{"formula": "rutile iron(II) fluoride", "xc": "PBE+U", "unit-cell volume (Z = 2) [Å³]": 77.28, "volume per atom [Å³]": 12.88}
{"formula": "Cs2RbCuWTeS4", "sg": "P21/m, no. 11", "xc": "PBEsol", "unit cell volume (Z = 2) [Å³]": 689.8}
{"formula": "EuMgPd", "sg": "Pnma, no. 62", "xc": "r2SCAN+rVV10", "volume of the conventional unit cell (Z = 4) [Å³]": 276.0}
{"formula": "KNbO3", "sg": "Pm-3m", "xc": "vdW-DF-cx", "volume of the unit cell [Å³]": 63.80, "number of atoms in the cell": 5}
{"formula": "Rb4Pu3HfSe8", "sg": "R-3m, no. 166", "xc": "r2SCAN+rVV10", "volume of the unit cell (hexagonal axes, 48 atoms) [Å³]": 1467}
{"formula": "Mn6CoIr", "sg": "Amm2", "xc": "r2SCAN", "volume of the conventional unit cell [Å³]": 217.6, "number of formula units Z": 2, "volume per atom [Å³]": 13.60}
{"formula": "AcTi4S8", "sg": "R-3m, no. 166", "xc": "r2SCAN", "volume of the unit cell (hexagonal axes, 39 atoms) [Å³]": 880.6}
{"formula": "Pb2SnZnS4", "sg": "P4/mmm, no. 123", "xc": "PET-MAD-S 1.6 (machine-learned potential)", "cell volume V [Å³]": 193.9, "number of atoms in the cell": 8}
{"formula": "U2GeN2", "sg": "I4/mmm, no. 139", "xc": "r2SCAN", "volume of the unit cell [Å³]": 174.5, "number of atoms in the cell": 10, "volume per atom [Å³]": 17.45}
{"formula": "CaMgCu4Si2Se6Te2", "sg": "Cm, no. 8", "xc": "PBEsol", "cell volume V (32 atoms) [Å³]": 742.8, "volume per atom [Å³]": 23.21}
{"formula": "Sn3SeTe2", "sg": "P3m1", "xc": "PBEsol", "conventional cell volume [Å³]": 176.4, "number of atoms in the cell": 6}
{"formula": "Ge6Si5C", "sg": "P3m1, no. 156", "xc": "PBEsol", "cell volume (12 atoms) [Å³]": 236.8}